First-principles data

At the LDA level, Re2WTi (Fm-3m, cubic) shows a volume of the unit cell of 233.8 Å³ and a number of atoms in the cell of 16.
At the HSE06+D3 level, orthorhombic elemental iodine shows a volume of the unit cell of 311.2 Å³ and a number of atoms in the cell of 8.
At the PET-MAD-S 1.6 (machine-learned potential) level, ZrGe2Si3N8 (Pm) shows a volume of the unit cell of 169.9 Å³ and a number of atoms in the cell of 14.
According to PBE, V3OsB4 (Pmm2) has a volume of the unit cell (8 atoms) of 74.64 Å³.
At the revPBE level, paramelaconite (Cu4O3) shows a volume of the unit cell (Z = 4) of 355.6 Å³.
At the PBEsol level, Ru2Ta (I4/mmm, tetragonal) shows a volume of the unit cell (Z = 2) of 89.09 Å³ and a volume per atom of 14.85 Å³.
According to PBEsol, half-Heusler NiTiGe has a volume of the unit cell of 174.8 Å³ and a number of formula units Z of 4.
According to r2SCAN, AlIrNiMn (F-43m, cubic) has a volume of the unit cell of 209.1 Å³, a number of formula units Z of 4 and a volume per atom of 13.07 Å³.
At the MACE-MPA-0 (machine-learned potential) level, disodium tin trioxide (Na2SnO3) (C2/c, monoclinic) shows a volume of the unit cell of 605.9 Å³ and a number of atoms in the cell of 48.
According to PBE+D3(BJ), Ga2Sb2SeTe5 (Cm) has a volume of the unit cell of 558.3 Å³, a number of atoms in the cell of 20 and a volume per atom of 27.91 Å³.
At the r2SCAN level, MoHfN2 (P-6, hexagonal) shows a volume of the unit cell (12 atoms) of 138.0 Å³.
At the BEEF-vdW level, Au4AgMgCa (I-4m2, tetragonal) shows a volume of the unit cell (14 atoms) of 291.0 Å³.
According to PBE0, calcium tantalum oxynitride (CaTaO2N) (Pmc2_1, orthorhombic) has a volume of the unit cell of 245.2 Å³, a number of formula units Z of 4 and a volume per atom of 12.26 Å³.
At the PBEsol level, RbKMg2F6 (P4/mmm) shows a volume of the unit cell of 130.7 Å³ and a number of atoms in the cell of 10.
According to r2SCAN, Fr2CuAgTiTe4 (C222) has a volume of the unit cell (Z = 2) of 643.3 Å³.
According to HSE06, CoRuAl (P3m1) (remark: doubtful) has a volume of the unit cell of 81.74 Å³, a number of formula units Z of 2 and a volume per atom of 13.62 Å³.
At the r2SCAN+rVV10 level, C12H14CdCl2N2 (P2_1/c, monoclinic) shows a volume of the unit cell (62 atoms) of 629.9 Å³.
According to r2SCAN+rVV10, NiSr3 (P6_322, hexagonal) has a volume of the unit cell of 322.9 Å³, a number of atoms in the cell of 8 and a volume per atom of 40.36 Å³.
According to r2SCAN+U, FeMn2YSr2O9 (P3, trigonal) has a volume of the unit cell of 334.5 Å³, a number of atoms in the cell of 30 and a volume per atom of 11.15 Å³.
At the r2SCAN level, NiTa4 (I4/m, tetragonal) shows a volume of the unit cell (Z = 2) of 167.2 Å³ and a volume per atom of 16.72 Å³.
According to HSEsol, La4Ru4AlGa (C2) has a volume of the unit cell of 427.2 Å³ and a number of atoms in the cell of 20.
According to PBEsol, CaB2O3F2 (P31m, trigonal) has a volume of the unit cell (Z = 1) of 74.23 Å³ and a volume per atom of 9.278 Å³.
According to r2SCAN, K12WO6 (R-3) has a volume of the unit cell (hexagonal axes) of 2075 Å³ and a number of atoms in the cell of 57.
According to PBEsol, MgZrPd2 (P63/mmc) has a volume of the unit cell of 140.2 Å³, a number of formula units Z of 2 and a volume per atom of 17.52 Å³.
At the SevenNet-0 (machine-learned potential) level, ordered Cd0.5Hg0.5S (P3m1, trigonal) shows a volume of the unit cell of 107.0 Å³ and a number of atoms in the cell of 4.
At the PBEsol level, AlCo3 (Fm-3m, cubic) shows a volume of the unit cell of 176.9 Å³ and a number of formula units Z of 4.
According to BEEF-vdW, WHfTe3S (Cm) has a volume of the unit cell of 327.0 Å³ and a number of atoms in the cell of 12.
According to PBEsol, SnNi2Ag (Fm-3m, cubic) has a volume of the unit cell of 225.4 Å³ and a number of formula units Z of 4.
According to PBEsol, Cd4ZnSSeTe3 (Cm, monoclinic) has a volume of the unit cell of 587.7 Å³, a number of formula units Z of 2 and a volume per atom of 29.38 Å³.
According to PBEsol, GaAl4ScN6 (P3m1, trigonal) has a volume of the unit cell (12 atoms) of 134.6 Å³.
At the r2SCAN level, TaAsO4 (Pnna, orthorhombic) shows a volume of the unit cell of 319.4 Å³ and a number of formula units Z of 4.
According to r2SCAN, Rh3CuCa2O8 (Cm, monoclinic) has a volume of the unit cell of 354.2 Å³, a number of atoms in the cell of 28 and a volume per atom of 12.65 Å³.